DFT results

r2SCAN meta-GGA predicts that RhMn3Ti4 (Pmmm) has a modulus of elasticity in shear of 70.0 GPa, a Young's modulus of elasticity of 178 GPa, a Poisson's coefficient ν of 0.27, a mass density of 6.95 g/cm^3, a bulk modulus −V(∂P/∂V) of 129 GPa and a universal anisotropy index A^U of 0.33.
r²SCAN + spin-orbit coupling gives BiRbS2 (R3m) a SOC-induced valence-band spin splitting of 14 meV and a spin-splitting energy ΔE (CB) of 0.00 meV.
r²SCAN+rVV10 predicts that MnRbS2 (Fddd) has a distance to the convex hull of 61 meV atom⁻¹, a cohesive energy of 3.75 eV atom⁻¹ and a mass density of 3.21 g/cm^3.
r2SCAN meta-GGA gives Ga2Pt3Sb (Cmcm) a principal EFG component Vzz at the Ga site of 3.06 ×10²¹ V/m², a Ga-site field-gradient asymmetry parameter of 0.75, a Ga NQCC (absolute value) of 12.7 MHz, a highest NQR transition frequency for Ga of 6.90 MHz, a principal EFG component Vzz at the Sb site of -3.52 ×10²¹ V/m² and a Sb-site field-gradient asymmetry parameter of 0.86.
r²SCAN+rVV10 predicts that PdCa3Sb3 (C2/m) has a volume of 27 Å3/atom.
r2SCAN meta-GGA gives Ga2Pd3Ca2 (C2/m) an elastic modulus c46 of 6.5 GPa.
r2SCAN meta-GGA predicts that Y6C2TeS3 (C2/m) has a modulus of elasticity in shear of 58.3 GPa, a Young's modulus of elasticity of 143 GPa, a Poisson's coefficient ν of 0.23, a mass density of 5.09 g/cm^3, a bulk modulus −V(∂P/∂V) of 88.7 GPa and a universal anisotropy index A^U of 0.27.
r2SCAN meta-GGA predicts that In3AgLa3Ge2 (P-62m) has a reflectivity (450 nm) of 57 %, a reflectivity (550 nm) of 55 %, a reflectivity (633 nm) of 56 % and a reflectivity (650 nm) of 56 %.
r²SCAN+rVV10 gives Ta3S2 (I4/mmm) a reflectivity (450 nm) of 42 %, a reflectivity (550 nm) of 55 %, a reflectivity (633 nm) of 58 % and a reflectivity (650 nm) of 59 %.
r²SCAN+rVV10 predicts that RbHoSeS (R3m) (remark: 4f levels left out) has a distance to the convex hull of 5 meV atom⁻¹ and a mass density of 5.34 g/cm^3.
r2SCAN meta-GGA predicts that a self-trapped hole (STH) in Y2SrSi3O10 (P-1) has an energy gain upon self-trapping of 1.02 eV, a height of the level above the top of the valence band of 2.40 eV, an energy cost of the lattice distortion of 1.38 eV and a hopping energy barrier E_hop of 0.44 eV.
r2SCAN meta-GGA gives SrCaAu2Zn (Imm2) a ΔHf of -0.7 eV atom⁻¹.